Calculated properties

formula & symmetry & method & result \\
\hline
B$_2$GaHf$_2$Ru$_5$ & P4/mbm & r2SCAN & volume of the conventional unit cell 263.6 Å³; number of atoms in the cell 20; volume per atom 13.18 Å³ \\
Co4Zn5 & I4/mmm & r2SCAN & volume of the conventional unit cell 221.4 Å³; number of formula units Z 2 \\
SiSb4Se7 & P-3m1 & LDA & volume of the conventional unit cell (12 atoms) 290.2 Å³ \\
BaSeTeZn & R3m & MACE-MPA-0 (machine-learned potential) & volume of the conventional unit cell (hexagonal axes) 369.1 Å³; number of atoms in the cell 12; volume per atom 30.76 Å³ \\
Al2B5N6P & R3m & r2SCAN & volume of the conventional unit cell (hexagonal axes, 42 atoms) 336.3 Å³ \\
Br$_3$Na$_7$O$_2$ & I4/mmm & r2SCAN & volume of the conventional unit cell (Z = 2) 485.8 Å³; volume per atom 20.24 Å³ \\
In$_2$Mg & I4/mmm & PBEsol & volume of the conventional unit cell 141.4 Å³; number of formula units Z 2 \\
Nb$_5$Se$_4$ & I4/m & r2SCAN & volume of the conventional unit cell (18 atoms) 341.1 Å³ \\